Calculations on CoFe2Pt4Ni5 in Pmm2 with DFT-LDA yield a unit cell volume of 143.1 Å³ and a number of formula units Z of 1.
With r²SCAN, we obtain for CaSbAsO6 in P312 a unit cell volume (Z = 1) of 112.3 Å³ and a volume per atom of 12.48 Å³.
Calculations on BaCaNiSbO6 in F-43m with r²SCAN yield a unit cell volume (Z = 4) of 487.2 Å³.
With SOGGA, we obtain for Ta3AgAu in I4mm a unit cell volume of 170.3 Å³, a number of atoms in the cell of 10 and a volume per atom of 17.03 Å³.
Calculations on Sr2PbSnO6 in I4/m with r²SCAN yield a unit cell volume of 281.3 Å³ and a number of atoms in the cell of 20.
Calculations on Hf2S3Te in P3m1 with vdW-DF3-opt2 yield a unit cell volume of 142.4 Å³ and a number of formula units Z of 1.
Calculations on YFe4Sb12 in Im-3 with r²SCAN yield a unit cell volume (34 atoms) of 770.1 Å³.
With r²SCAN, we obtain for PbTiSe3 in P4mm a unit cell volume of 142.5 Å³ and a number of formula units Z of 1.
With HSE, we obtain for YTiRh2 in P4/mmm a unit cell volume of 68.44 Å³ and a number of atoms in the cell of 4.
With r²SCAN+rVV10, we obtain for Mg4HgSe5 in P3m1 a unit cell volume (20 atoms) of 532.8 Å³.
Calculations on rock salt MgS in Fm-3m with PET-OMATPES (a learned potential that was trained on r²SCAN), at its own relaxed structure and not DFT's yield a unit cell volume (Z = 4) of 141.0 Å³.
With PET-MAD-S 1.6 (machine-learned potential), we obtain for AlBN2 in R3m a unit cell volume (hexagonal axes, 12 atoms) of 97.98 Å³.
With rVV10, we obtain for ZrSnPtSe6 in Cm a unit cell volume (Z = 2) of 449.5 Å³.
With DFT-LDA, we obtain for MoAl7 in P2/m a unit cell volume of 123.2 Å³ and a number of formula units Z of 1.
With rev-vdW-DF2, we obtain for BiCu3S3 in P212121 a unit cell volume (28 atoms) of 526.7 Å³.
With r²SCAN, we obtain for CaAg2ZnIn in Imm2 a unit cell volume (10 atoms) of 217.8 Å³.